We ran PBEsol+DMFT on CoAg5Al (I4mm) and found that its largest screened d-shell local moment in the paramagnetic phase is 1.721 Bohr magnetons and its largest unscreened (instantaneous) d-shell local moment is 1.881 Bohr magnetons.

We ran PBEsol+DMFT on FeCuO3 (R-3) (remark: not the ground state) and found that its largest screened d-shell local moment in the paramagnetic phase is 1.996 Bohr magnetons and its largest unscreened (instantaneous) d-shell local moment is 2.321 Bohr magnetons.

We ran PBEsol+DMFT on CoCu5 (P4/mmm) (+2.25% [001] uniaxial strain) and found that its largest screened d-shell local moment in the paramagnetic phase is 1.183 Bohr magnetons, its largest unscreened (instantaneous) d-shell local moment is 1.683 Bohr magnetons and its quasiparticle mass renormalization is 3.107.

When PdTe (Fm-3m) is calculated with PBEsol+DMFT, the largest screened d-shell local moment in the paramagnetic phase is 0.036 Bohr magnetons, the largest unscreened (instantaneous) d-shell local moment is 0.779 Bohr magnetons and the quasiparticle mass renormalization is 1.037.

When Ag2Li2TiS4 (I-42m) (-2% [001] uniaxial strain) is calculated with PBEsol+DMFT, the largest screened d-shell local moment in the paramagnetic phase is 0.057 Bohr magnetons and the largest unscreened (instantaneous) d-shell local moment is 1.515 Bohr magnetons.

We ran PBEsol+DMFT on rhombohedral LiNbO3 (R3c) (strained +6.75% in shear between [0001] and [11-20]) and found that its largest screened d-shell local moment in the paramagnetic phase is 0.017 Bohr magnetons and its largest unscreened (instantaneous) d-shell local moment is 1.363 Bohr magnetons.

When B2 TiCo is calculated with PBEsol+DMFT, the largest screened d-shell local moment in the paramagnetic phase is 0.486 Bohr magnetons, the largest unscreened (instantaneous) d-shell local moment is 1.625 Bohr magnetons and the quasiparticle mass renormalization is 1.704.

When Fe5SiAs (P4/mmm) (biaxially strained by -1% in the (001) plane) is calculated with PBEsol+DMFT, the largest screened d-shell local moment in the paramagnetic phase is 1.874 Bohr magnetons and the largest unscreened (instantaneous) d-shell local moment is 2.318 Bohr magnetons.

When SrRu2GaAs (I4mm) is calculated with PBEsol+DMFT, the largest screened d-shell local moment in the paramagnetic phase is 0.050 Bohr magnetons, the largest unscreened (instantaneous) d-shell local moment is 1.444 Bohr magnetons and the quasiparticle mass renormalization is 1.123.

When MoCr4In (F-43m) is calculated with PBEsol+DMFT, the largest screened d-shell local moment in the paramagnetic phase is 0.196 Bohr magnetons, the largest unscreened (instantaneous) d-shell local moment is 1.984 Bohr magnetons and the quasiparticle mass renormalization is 1.272.

We ran PBEsol+DMFT on C12H24MnN6O2S4 (P21/c) (under 2 GPa) and found that its largest screened d-shell local moment in the paramagnetic phase is 4.756 Bohr magnetons and its largest unscreened (instantaneous) d-shell local moment is 4.782 Bohr magnetons.

We ran PBEsol+DMFT on Fe5AgGe2 (R3m) (short dopant–dopant distance) and found that its largest screened d-shell local moment in the paramagnetic phase is 2.463 Bohr magnetons and its largest unscreened (instantaneous) d-shell local moment is 2.688 Bohr magnetons.